Compound & Space group & Theory & Result \\
\hline
SmPd2Pb & Pmma & PBEsol & volume of the conventional unit cell (Z = 2) 172.2 Å³ \\
B1 lead telluride & - & r2SCAN & conventional cell volume 279.0 Å³; number of formula units Z 4 \\